Computed values

Crystal, Symmetry, Case, Theory, Result
V5S3Se, I4/m, configurationally random alloy, r2SCAN meta-GGA, mean nearest-neighbour V–S distance 2.48 Å; mean nearest-neighbour V–Se distance 2.58 Å
Mg0.75Cu0.25O, Fm-3m, random alloy, r2SCAN meta-GGA, mean nearest-neighbour Mg–O distance 2.10 Å; mean nearest-neighbour Cu–O distance 2.12 Å